At the DFT-r2SCAN level, a neutral missing Ca atom (V_Ca) in Ca2In intermetallic (#62) (Ca-rich growth conditions, 4c site at fractional coordinates (0.03, 0.25, 0.2)) shows an energy of formation of 1.71 eV. At the DFT-HSE06 level, a neutral Ca-on-Pd antisite (Ca_Pd) (site 1 of 3) in Ca2Pd4Ga3Sb (calcium palladium gallium antimonide) (#115) (30-atom supercell, referenced to the pure elements) (remark: doubtful: it includes the strain energy of another functional's geometry) shows an energy of formation of 2.49 eV. At the DFT-PBEsol level, a neutral missing La atom (V_La) in LaLuCu2O2Se2 (#99) (32-atom supercell, referenced to the pure elements) shows an energy of formation of 8.14 eV. According to DFT-PBEsol, a neutral missing P atom (V_P) (next to 4 In) in ordered In0.75Ga0.25P0.75As0.25 (#38) (32-atom supercell, referenced to the pure elements) has an energy of formation of 2.15 eV.